DFT results

Within r²SCAN with HSE06 band edges, a nitrogen interstitial in SrSiN<sub>2</sub> (space group P2<sub>1</sub>/c) is found to have a ZPL (e⁻ capture at q = 0) of 2.20 eV, a relaxation energy for electron capture in charge state 0 of 0.84 eV, a luminescence band maximum for radiative capture of an electron by the defect with charge 0 of 1.37 eV and a free-to-bound emission linewidth at 300 K (electron capture in charge state 0) of 0.63 eV. Within DFT-r2SCAN, a (100) slab of AlZn<sub>2</sub>BaGe (space group I4mm) (6.7 Å film) is found to have a computed band gap E<sub>g</sub> of 0.0 eV.